Computed values

## Ag3Hg2In3Te8 (P-4)
r2SCAN+rVV10 results
S_vib at 50 K: 194 J/(mol K)
S_vib at 100 K: 387 J/(mol K)
S_vib at 200 K: 635 J/(mol K)
S_vib at 298 K: 789 J/(mol K)
S_vib at 600 K: 1066 J/(mol K)
S_vib at 1000 K: 1269 J/(mol K)

## Pb2CdOsO6 (No. 14)
r2SCAN meta-GGA results
E_above_hull: 0.0 meV per atom
E_coh: 4.41 eV atom⁻¹
DOS(E_F): 0.19 per eV per atom
γ_band: 4.4 mJ/(mol K²)
density: 9.86 g/cm3
formation energy E_f calculated with spin–orbit coupling (SOC): -1.163 eV atom⁻¹

## V4PtGa3 (No. 115), double counting: fixed, bands: pbesol, kelvin: 600
PBEsol+DMFT at 600 K with a fixed double counting results
share of the density of states projected onto magnetic ions at the poorer gap edge in dynamical mean-field theory (0 if there is no gap or a wide band sets it): 0.00 %
electronic heat capacity coefficient by DMFT: 36.0 mJ/(mol K²)

## Cu4MgGa2Al2O4(AsO4)4 (No. 1)
r2SCAN+U results
E_above_hull: 73 meV per atom
DOS(E_F): 0.30 per eV per atom
γ_band: 23.8 mJ/(mol K²)
density: 4.06 g/cm3

## PrIn2Cl5 (No. 62)
r2SCAN+rVV10 results
S_vib at 50 K: 72.0 J/(mol K)
S_vib at 100 K: 160.8 J/(mol K)
S_vib at 200 K: 280.8 J/(mol K)
S_vib at 298 K: 356.8 J/(mol K)
S_vib at 600 K: 493.6 J/(mol K)
S_vib at 1000 K: 595.2 J/(mol K)

## Ta2WTi (No. 225)
PBEsol+DMFT results
Sommerfeld parameter γ: 16.740 mJ/(mol K²)

## Sc3MgZn8 (P3m1)
r2SCAN meta-GGA results
E_above_hull: 4 meV per atom
E_coh: 2.48 eV atom⁻¹
DOS(E_F): 0.51 per eV per atom
γ_band: 14.3 mJ/(mol K²)
density: 5.76 g/cm3

## PtNi3 (No. 139), (1 0 0) surface, 5.4 Å thick
PBEsol+DMFT results
Sommerfeld parameter γ: 107.92 mJ/(mol K²)

## BaSr2Ge4 (Immm)
r2SCAN meta-GGA results
E_above_hull: 33 meV per atom
E_coh: 3.67 eV atom⁻¹
DOS(E_F): 0.41 per eV per atom
γ_band: 6.79 mJ/(mol K²)
density: 5.04 g/cm3

## C16H12FeN6S4 (P21/c)
r2SCAN+rVV10 results
E_above_hull: 243 meV per atom
E_coh: 5.03 eV atom⁻¹
DOS(E_F): 0.13 per eV per atom
γ_band: 12.5 mJ/(mol K²)
density: 1.67 g/cm3

## ordered ZnSe0.25S0.75 (No. 215)
r2SCAN+rVV10, harmonic, at constant volume results
harmonic vibrational heat capacity at 298 K calculated with r2SCAN: 45.4 J/(mol K)

## Cu3ScO3 (No. 13)
PET-MAD, harmonic, at constant volume, on a structure that the potential relaxed and DFT didn't results
harmonic heat capacity at 298 K by a learned potential: 142.1 J/(mol K)

## Pd3Au (No. 139)
r2SCAN meta-GGA results
E_above_hull: 0.0 meV per atom
E_coh: 3.99 eV atom⁻¹
DOS(E_F): 1.16 per eV per atom
γ_band: 10.96 mJ/(mol K²)
density: 13.76 g/cm3
formation energy E_f calculated with spin–orbit coupling (SOC): -0.065 eV atom⁻¹

## PdPt5P (P4/mmm)
r2SCAN meta-GGA results
E_above_hull: 23 meV per atom
E_coh: 5.35 eV atom⁻¹
DOS(E_F): 0.74 per eV per atom
γ_band: 12.18 mJ/(mol K²)
density: 17.31 g/cm3
formation energy E_f calculated with spin–orbit coupling (SOC): -0.208 eV atom⁻¹

## Ca9In3O2 (No. 12)
r2SCAN meta-GGA results
S_vib at 50 K: 60 J/(mol K)
S_vib at 100 K: 181 J/(mol K)
S_vib at 200 K: 368 J/(mol K)
S_vib at 298 K: 496 J/(mol K)
S_vib at 600 K: 731 J/(mol K)
S_vib at 1000 K: 909 J/(mol K)

## perovskite-type HoRh3B
r2SCAN meta-GGA results
E_above_hull: 0.0 meV per atom
DOS(E_F): 0.62 per eV per atom
γ_band: 7.25 mJ/(mol K²)
density: 11.18 g/cm3
non-4f contribution to the total magnetic moment: 0.50 μB per formula unit

## SrSiF (R-3m)
r2SCAN meta-GGA results
S_vib at 50 K: 5.7 J/(mol K)
S_vib at 100 K: 23.1 J/(mol K)
S_vib at 200 K: 57.6 J/(mol K)
S_vib at 298 K: 83.4 J/(mol K)
S_vib at 600 K: 132.9 J/(mol K)
S_vib at 1000 K: 170.4 J/(mol K)

## Nb3Cr3C (Fd-3m)
r2SCAN meta-GGA results
E_above_hull: 139 meV per atom
E_coh: 5.45 eV atom⁻¹
DOS(E_F): 0.19 per eV per atom
γ_band: 3.08 mJ/(mol K²)
density: 7.81 g/cm3

## Ba4Ir3O10 (Cmce)
r2SCAN meta-GGA results
E_above_hull: 0.0 meV per atom
E_coh: 5.38 eV atom⁻¹
DOS(E_F): 0.07 per eV per atom
γ_band: 2.7 mJ/(mol K²)
density: 8.41 g/cm3
formation energy E_f calculated with spin–orbit coupling (SOC): -1.986 eV atom⁻¹
experiment: Ba4Ir3O10 (P21/c): Sommerfeld coefficient 17 mJ/(mol K²) (insulator, linear term from 0.2 to 2.5 K)

## CoAu2CuSn4 (No. 156)
PBEsol+DMFT results
Sommerfeld parameter γ: 9.936 mJ/(mol K²)

## ordered ScGa0.75Al0.25 (No. 25)
r2SCAN meta-GGA results
E_above_hull: 37 meV per atom
E_coh: 4.13 eV atom⁻¹
DOS(E_F): 0.70 per eV per atom
γ_band: 3.30 mJ/(mol K²)
density: 4.27 g/cm3

## Ti2Pt3Si4 (No. 64)
r2SCAN meta-GGA results
E_above_hull: 149 meV per atom
E_coh: 5.73 eV atom⁻¹
DOS(E_F): 0.44 per eV per atom
γ_band: 9.36 mJ/(mol K²)
density: 9.90 g/cm3
formation energy E_f calculated with spin–orbit coupling (SOC): -0.708 eV atom⁻¹

## Y4Ni2Zn3 (No. 65), double counting: fixed, bands: r2scan, kelvin: 600
r2SCAN+DMFT at 600 K with a fixed double counting results
share of the density of states projected onto magnetic ions at the poorer gap edge in dynamical mean-field theory (0 if there is no gap or a wide band sets it): 0.00 %
electronic heat capacity coefficient by DMFT: 14.58 mJ/(mol K²)

## Ti2ReIr (No. 225)
r2SCAN, harmonic, at constant volume results
harmonic vibrational heat capacity at 298 K calculated with r2SCAN: 90.8 J/(mol K)